Calculated properties

[DFT-HSE06] CuPd₇ (space group Fmmm, orthorhombic): cell volume (32 atoms) = 468.5 Å³
[DFT-PBEsol] GaIn₂Sb₃ (space group P3m1, trigonal): cell volume V (6 atoms) = 195.8 Å³
[PET-OMAD-S (machine-learned potential)] MgHgZn2O4 (space group P3m1): volume of the unit cell = 104.0 Å³, number of formula units Z = 1
[MACE-MPA-0 (machine-learned potential)] PbTiSr₂O₆ (space group Fm3̄m, cubic): volume of the conventional unit cell (Z = 4) = 555.6 Å³
[MACE-MPA-0+D3(BJ) (machine-learned potential)] SnPbAuI7 (space group P1): unit-cell volume = 383.3 Å³, number of atoms in the cell = 10
[SevenNet-0 (machine-learned potential)] InRhNiHf (space group F4̄3m, cubic): cell volume V (Z = 4) = 263.4 Å³
[DFT-PBEsol] CuSr₂O₃ (space group Immm, orthorhombic): conventional cell volume = 171.3 Å³, number of atoms in the cell = 12
[r2SCAN+rVV10] NbTl₂Br₄Cl₂ (space group C2/m, monoclinic): unit cell volume (Z = 2) = 523.4 Å³
[DFT-r2SCAN] MnZr₅Ge₃ (space group P6̄2m, hexagonal): cell volume = 341.3 Å³, number of formula units Z = 2, volume per atom = 18.96 Å³
[SevenNet-0 (machine-learned potential)] Nb₂TaC₃ (space group Immm, orthorhombic): cell volume (Z = 2) = 136.5 Å³
[r2SCAN+U] NiTl₄OF₄ (space group P4/nmm, tetragonal): volume of the conventional unit cell = 398.0 Å³, number of formula units Z = 2, volume per atom = 19.90 Å³
[DFT-PBEsol] NbMoHf₂N₄ (space group P6̄m2, hexagonal): volume of the unit cell (8 atoms) = 85.69 Å³
[r2SCAN+rVV10] RbLi2BiCl6 (space group R-3): unit cell volume (hexagonal axes, 30 atoms) = 877.8 Å³, volume per atom = 29.26 Å³
[DFT-r2SCAN] Sc2Pt2Se7 (space group Fd-3m): unit cell volume (88 atoms) = 1961 Å³
[DFT-r2SCAN] Ti3Mo2Os3 (space group R3m): unit cell volume (hexagonal axes, 24 atoms) = 357.1 Å³
[DFT-PBE] Nb2Mn (space group P-3m1): cell volume V (3 atoms) = 46.84 Å³